Crystal & Space group & Case & Theory & E$_{ads}$(O) from HSE06 [eV] & E$_{ads}$(S) from HSE06 [eV] & ΔΔE_ads(O − S) from HSE06 hybrid DFT [eV] \\
\hline
Sm$_2$Ga$_2$Te & R$\bar{3}$m, #166 & (01$\bar{1}$5)-oriented surface & the study of adsorption in HSE06 (starting from r²SCAN's structures) & -1.32 & -2.14 & 0.82 \\